Calculated properties

Compound  Space group  Method  Total spin moment per formula unit [μB]
Pb2Ag2Te2S  R-3m, #166  r2SCAN+rVV10  0.00